Computed values

According to HSE06, Sc$_2$ZrTiCu$_8$ (I4/mmm, no. 139) has a unit cell volume of 357.1 Å³ and a number of formula units Z of 2.

According to PBEsol, MnPd$_2$PtO$_6$ (Cmmm, no. 65) has a unit-cell volume (20 atoms) of 220.8 Å³.

At the r2SCAN+rVV10 level, VCr$_7$ (I4/mmm, no. 139) shows a unit-cell volume of 183.0 Å³ and a number of atoms in the cell of 16.

According to r2SCAN, FeNi3Al2Si2 (P1) has a cell volume V (8 atoms) of 91.52 Å³.

According to MACE-MPA-0 (machine-learned potential), Pd$_2$GeSi (Pmm2, no. 25) has a conventional cell volume of 59.93 Å³, a number of formula units Z of 1 and a volume per atom of 14.98 Å³.

According to r2SCAN, GeB$_2$O$_5$ (P3$_2$21, no. 154) has a conventional cell volume (Z = 3) of 285.1 Å³ and a volume per atom of 11.88 Å³.

At the PBE level, W3Ag (Pm-3m) shows a unit-cell volume of 64.55 Å³ and a number of atoms in the cell of 4.

At the HSE06 level, Co$_2$ZrGe$_2$ (I4/mmm, no. 139) shows a cell volume V of 142.1 Å³ and a number of formula units Z of 2.